{"formula": "α-Sr₃(PO₄)₂", "sg": "R3̄m", "xc": "DFT-r2SCAN", "unit-cell volume (hexagonal axes, Z = 3) [Å³]": 498.8}
{"formula": "CdSnPSb", "sg": "R3m", "xc": "PET-OMAD-S (machine-learned potential)", "unit cell volume (hexagonal axes) [Å³]": 357.0, "number of atoms in the cell": 12}
{"formula": "Mg₂GeO₄", "sg": "Fd3̄m", "xc": "r²SCAN+D3(BJ)", "unit cell volume [Å³]": 553.4, "number of atoms in the cell": 56}
{"formula": "Ca₂CrVO₆", "sg": "Ima2", "xc": "r²SCAN+U", "unit cell volume (40 atoms) [Å³]": 446.0, "volume per atom [Å³]": 11.15}
{"formula": "Hg₄MgSeTe₄", "sg": "R3m", "xc": "r²SCAN+D3(BJ)", "cell volume (hexagonal axes) [Å³]": 999.9, "number of formula units Z": 3}
{"formula": "Sb₄TeSe₅", "sg": "P2₁/c", "xc": "r²SCAN+rVV10", "conventional cell volume [Å³]": 1156, "number of formula units Z": 4, "volume per atom [Å³]": 28.89}
{"formula": "Ti2Sn3O10", "sg": "Cmmm", "xc": "DFT-r2SCAN", "unit-cell volume (60 atoms) [Å³]": 685.2}
{"formula": "MgHg₅S₅Se", "sg": "Cm", "xc": "DFT (LDA)", "volume of the unit cell (Z = 2) [Å³]": 598.2, "volume per atom [Å³]": 24.93}
{"formula": "ordered FeTe₀.₅S₁.₅", "sg": "Pm", "xc": "SevenNet-l3i5 (machine-learned potential)", "conventional cell volume (6 atoms) [Å³]": 92.96}
{"formula": "ScPdCu₄", "sg": "F4̄3m", "xc": "DFT-r2SCAN", "unit-cell volume [Å³]": 323.1, "number of atoms in the cell": 24, "volume per atom [Å³]": 13.46}
{"formula": "SrCaO₂", "sg": "I4₁/amd", "xc": "r²SCAN+D3(BJ)-ATM", "volume of the unit cell [Å³]": 245.8, "number of formula units Z": 4}
{"formula": "Mg₂La", "sg": "P6₃/mmc", "xc": "MACE-MPA-0 (machine-learned potential)", "volume of the unit cell (Z = 2) [Å³]": 168.6}
{"formula": "CrFePd₆", "sg": "P4/mmm", "xc": "MACE-MPA-0 (machine-learned potential)", "unit cell volume [Å³]": 119.9, "number of atoms in the cell": 8}
{"formula": "C₃H₅NS₂", "sg": "P1̄", "xc": "r²SCAN+rVV10", "unit cell volume (22 atoms) [Å³]": 237.6, "volume per atom [Å³]": 10.80}
{"formula": "Cu₂CdSnS₂Se₂", "sg": "Fmm2", "xc": "DFT-HSE06", "unit cell volume [Å³]": 740.1, "number of atoms in the cell": 32}
{"formula": "Sc₃WRu₄", "sg": "P4/mmm", "xc": "optB86b-vdW", "volume of the unit cell [Å³]": 126.5, "number of atoms in the cell": 8}
{"formula": "Li₂VNbO₆", "sg": "R3̄", "xc": "DFT-PBE", "unit cell volume (hexagonal axes) [Å³]": 302.3, "number of atoms in the cell": 30}
{"formula": "RuCoPtSi₆", "sg": "I4mm", "xc": "DFT-PBEsol", "cell volume V [Å³]": 258.1, "number of atoms in the cell": 18}
{"formula": "Ag₃Au₃O₄", "sg": "R3̄m", "xc": "DFT-r2SCAN", "volume of the conventional unit cell (hexagonal axes, Z = 3) [Å³]": 497.4}
{"formula": "Li₂MnF₆", "sg": "P3̄m1", "xc": "DFT-PBEsol", "unit cell volume [Å³]": 273.8, "number of formula units Z": 3}
{"formula": "Sn₂GeSe₆", "sg": "R3̄", "xc": "r²SCAN+D3(BJ)", "unit cell volume (hexagonal axes) [Å³]": 678.5, "number of formula units Z": 3}
{"formula": "Cr₂Te₃", "sg": "R3̄", "xc": "MACE-MPA-0 (machine-learned potential)", "cell volume (hexagonal axes) [Å³]": 772.5, "number of formula units Z": 6, "volume per atom [Å³]": 25.75}
{"formula": "C15 GdAl₂", "xc": "r²SCAN+rVV10", "unit cell volume [Å³]": 487.2, "number of atoms in the cell": 24, "volume per atom [Å³]": 20.30}
{"formula": "Ga4PAs2Sb", "sg": "R3m", "xc": "GFN1-xTB (tight binding)", "cell volume (hexagonal axes) [Å³]": 595.9, "number of formula units Z": 3}